Calculations on CsRb2EuF6 in C2/m with r2SCAN yield an energy above hull of 42 meV/atom, a cohesive energy of 4.29 eV/atom and a density of 4.10 g/cm³. Calculations on tetragonal Fe2Ti3V in P4/mmm with r2SCAN yield an energy above hull of 16 meV/atom, a cohesive energy of 4.82 eV/atom and a density of 6.18 g/cm³.